First-principles data

compound & symmetry & method & result \\
\hline
RaCoF4 & P21 & hybrid DFT (HSE06) & largest unsigned sphere-projected magnetic moment among cobalt sites 2.62 μ_B \\
IrCuSr3O6 & #15 & hybrid DFT (HSE06) & largest unsigned sphere-projected magnetic moment among copper sites 0.70 μ_B; largest unsigned sphere-projected magnetic moment among iridium sites 0.51 μ_B; largest unsigned sphere-projected magnetic moment among oxygen sites 0.10 μ_B \\
Fe2LaBa3O9 & #164 & hybrid DFT (HSE06) & largest unsigned sphere-projected magnetic moment among iron sites 3.29 μ_B \\
ZnAl2VO6 & C2/c & hybrid DFT (HSE06) & largest unsigned sphere-projected magnetic moment among vanadium sites 0.74 μ_B \\